DFT results

[r2SCAN+rVV10] C6H12ClNO3 [P21]: N 2p orbital occupancy per atom = 3.9, N 2p-band center vs. VBM (occupied states) = -7.20 eV, Cl 3p orbital occupancy per atom = 5.7, Cl 3p-band center vs. VBM (occupied states) = -0.35 eV
[r2SCAN] orthorhombic Cu2CdSnSe4 [Pmn2_1]: formation energy = -0.45 eV atom⁻¹
[r2SCAN] tetragonal Pd2PtSb [P4/mmm]: Vzz at the Pd nucleus = -10.3 ×10²¹ V/m², asymmetry parameter η of the Pd EFG tensor = 0.07, magnitude of e²qQ/h at the Pd site = 164 MHz, position of the highest-frequency peak in the palladium NQR spectrum = 49.1 MHz, Vzz at the Sb nucleus = 1.84 ×10²¹ V/m², asymmetry parameter η of the Sb EFG tensor = 0.00
[r2SCAN + SOC] monoclinic RbAuBr4 [P2_1/c], conduction electrons (remark: The undoped crystal's own electrons and holes change the coefficient by 10 μV/K or more up to 10¹⁸ per cm³ at 900 K, and the second set's often at heavier doping and lower temperature too. Those values hang on the gap, and on giving electrons and holes the same relaxation time. r2SCAN usually makes a gap too narrow): absolute Seebeck coefficient S(T = 900 K) at doping level N = 1e+18 cm⁻³ = -760 uV/K, absolute Seebeck coefficient S(T = 900 K) at doping level N = 1e+19 cm⁻³ = -572 uV/K, absolute Seebeck coefficient S(T = 900 K) at doping level N = 1e+20 cm⁻³ = -373 uV/K, absolute Seebeck coefficient S(T = 900 K) at doping level N = 1e+21 cm⁻³ = -170 uV/K
[HSE06] trigonal Ba2Mg12Sn7 [P-3], (11-20) face, terminated by a half layer of Ba2Sn over Mg, from the bulk band edges: E_vac − E_CBM = 2.96 eV
[r2SCAN] YAu2GaAl [P4/nmm]: formation energy = -0.75 eV atom⁻¹
[PET-OMat-S (machine-learned potential)] orthorhombic Ti3Ge [Cmcm]: average volume per atom = 16.1 Å³ per atom
[r2SCAN] cubic Ir6Sn2B [Fm-3m]: average volume per atom = 14.6 Å³ per atom
[r2SCAN with HSE06 band edges] ZnSb2O6 [P42/mnm], interstitial O: transition level ε(2+/+) measured from the VBM = 0.59 eV, transition level ε(2+/+) measured down from the CBM = 2.17 eV, transition level ε(+/0) measured from the VBM = 0.63 eV, transition level ε(+/0) measured down from the CBM = 2.14 eV
[r2SCAN] monoclinic Sr2AmRuO6 [P2_1/c]: Am 6d orbital occupancy per atom = 1.5, Am 6d-band center vs. EF (occupied states) = -4.45 eV, Am 5f orbital occupancy per atom = 6.1, Am 5f-band center vs. EF (occupied states) = -1.48 eV, Ru 4d orbital occupancy per atom = 5.8, Ru 4d-band center vs. EF (occupied states) = -4.13 eV
[r2SCAN] trigonal SrGaSn [P3m1]: Vzz at the Sr nucleus = 1.83 ×10²¹ V/m², asymmetry parameter η of the Sr EFG tensor = 0.00, magnitude of e²qQ/h at the Sr site = 13.5 MHz, position of the highest-frequency peak in the strontium NQR spectrum = 2.25 MHz, Vzz at the Ga nucleus = 2.10 ×10²¹ V/m², asymmetry parameter η of the Ga EFG tensor = 0.00
[r2SCAN+rVV10 shifted to the HSE06 gap] monoclinic PdSO3 [P2_1/m]: calculated excess of the optical onset over the energy gap = 0.33 eV, E_onset (direct absorption, α = 10/μm) = 3.02 eV, absorption coefficient at 589 nm from direct transitions = 0.00 per μm, theoretical maximum power conversion efficiency of a 0.5 μm thick solar cell from direct absorption = 7.5 %
[r2SCAN with HSE06 band edges] tetragonal BaHfN2 [P4/nmm], Ba self-interstitial (Ba_i) (remark: further charges may be stable): transition level ε(2+/+) measured from the VBM = 2.26 eV, transition level ε(2+/+) measured down from the CBM = 0.02 eV, transition level ε(+/0) measured from the VBM = 2.28 eV, transition level ε(+/0) measured down from the CBM = 0.01 eV
[r2SCAN + SOC] Ba2ThO4 [Pbam]: bandgap (r2SCAN, SOC included) = 3.36 eV
[r2SCAN+rVV10] monoclinic CuIn3Se5 [P2_1]: density ρ = 5.55 g/cc, signed distance to the hull of all other phases (positive above) = 28 meV per atom, cohesive energy (E_coh) = 3.43 eV atom⁻¹
[r2SCAN] Nb3Au [P4/mmm]: dNN(Nb–Nb) = 2.81 angstrom, first-neighbor distance r(Nb–Au) = 2.89 angstrom